DFT results

PBEsol gives rock-salt silver(I) chloride (space group Fm-3m) a volume of the conventional unit cell (8 atoms) of 161.4 Å³ and a volume per atom of 20.18 Å³.
r2SCAN+rVV10 predicts that SrSb2 (space group P21/m) has a volume of the conventional unit cell (Z = 2) of 191.4 Å³.
r2SCAN+U gives KNaV2Cl6 (space group P312) a volume of the conventional unit cell of 247.5 Å³ and a number of atoms in the cell of 10.
r2SCAN+U predicts that LiNiIrO4 (space group Imma) has a volume of the conventional unit cell of 302.7 Å³ and a number of formula units Z of 4.
GFN1-xTB (tight binding) predicts that In2PAs (space group P-4m2) has a volume of the conventional unit cell (4 atoms) of 109.0 Å³.
PBE gives tetragonal CoSe (space group P4/nmm) a volume of the conventional unit cell of 76.60 Å³ and a number of atoms in the cell of 4.
r2SCAN predicts that CaRuSiSe5 (space group Pc) has a volume of the conventional unit cell (Z = 10) of 1951 Å³ and a volume per atom of 24.39 Å³.
PET-OMAD-S (machine-learned potential) predicts that Ta4NbC5 (space group C2/m) has a volume of the conventional unit cell (20 atoms) of 219.2 Å³ and a volume per atom of 10.96 Å³.
PET-OMAD-S (machine-learned potential) predicts that NiSe (space group Fm-3m) has a volume of the conventional unit cell of 117.4 Å³ and a number of atoms in the cell of 8.
r2SCAN gives V2WRe (space group Fm-3m) a volume of the conventional unit cell (16 atoms) of 225.1 Å³ and a volume per atom of 14.07 Å³.
r2SCAN gives GdPd2Au3 (space group Imm2) a volume of the conventional unit cell (12 atoms) of 222.7 Å³ and a volume per atom of 18.56 Å³.
PBEsol predicts that CaF2-type nickel disilicide has a volume of the conventional unit cell (12 atoms) of 156.7 Å³.